First-principles data

| Formula | Space group | Functional | Result |
|---|---|---|---|
| GaZnAgSc | F-43m | r2SCAN | electron occupation of the 4s subshell per gallium atom 1.4; gallium 4s band centre (filled states only, Fermi level at zero) -6.95 eV; electron occupation of the 4p subshell per gallium atom 2.9; gallium 4p band centre (filled states only, Fermi level at zero) -3.14 eV |
| C2H7N4SBr | P-1 | r2SCAN+rVV10 | electron occupation of the 2p subshell per carbon atom 1.8; centroid of the occupied C 2p PDOS (E_VBM = 0) -6.55 eV; electron occupation of the 1s subshell per hydrogen atom 0.5; centroid of the occupied H 1s PDOS (E_VBM = 0) -8.06 eV; electron occupation of the 2p subshell per nitrogen atom 3.8; centroid of the occupied N 2p PDOS (E_VBM = 0) -5.92 eV |
| C12H16INO2S | P21 | r2SCAN+rVV10 | electron occupation of the 2p subshell per carbon atom 2.9; centroid of the occupied C 2p PDOS (E_VBM = 0) -4.36 eV; electron occupation of the 1s subshell per hydrogen atom 0.7; centroid of the occupied H 1s PDOS (E_VBM = 0) -4.93 eV; electron occupation of the 2p subshell per oxygen atom 4.8; centroid of the occupied O 2p PDOS (E_VBM = 0) -3.16 eV |
| AmReH9 | P63/mmc | r2SCAN | electron occupation of the 1s subshell per hydrogen atom 1.0; centroid of the occupied H 1s PDOS (E_VBM = 0) -5.56 eV |